Na3Lu(PO4)2 (space group C2/m, monoclinic) / r2SCAN0 / unit cell volume 338.0 Å³ / number of formula units Z 2
LaYO4 (space group Cm) / DFT-PBEsol / unit cell volume 165.7 Å³ / number of atoms in the cell 12
VI3 (space group P63/mcm, hexagonal) / r2SCAN+rVV10 / unit cell volume (Z = 2) 280.7 Å³ / volume per atom 35.09 Å³
Zn3BeSe4 (space group I-42m, tetragonal) / DFT-r2SCAN / cell volume V (16 atoms) 339.2 Å³
rock-salt AlAs (space group Fm-3m) / MACE-MPA-0 (machine-learned potential) / volume of the conventional unit cell (Z = 4) 146.8 Å³
Ba3Mn2O8 (space group R-3m, rhombohedral) / r2SCAN+U / unit cell volume (hexagonal axes, 39 atoms) 607.2 Å³ / volume per atom 15.57 Å³
In3N2P (space group P3m1) / PET-OMAD-S (machine-learned potential) / unit cell volume (6 atoms) 110.6 Å³
HgSnBi2 (space group Pmmn, orthorhombic) / r2SCAN+rVV10 / cell volume V 232.5 Å³ / number of atoms in the cell 8
Mg4Se3O (space group P-43m, cubic) / DFT-HSE06 / conventional cell volume 173.6 Å³ / number of formula units Z 1 / volume per atom 21.70 Å³
PtSnS (space group Pca21, orthorhombic) / OFR2 / unit-cell volume (Z = 4) 230.5 Å³ / volume per atom 19.21 Å³
ZrVSi2 (space group Pmn21, orthorhombic) / DFT (LDA) / conventional cell volume (8 atoms) 118.4 Å³
Be4SO3 (space group P-43m) / DFT-r2SCAN / cell volume V (Z = 1) 68.69 Å³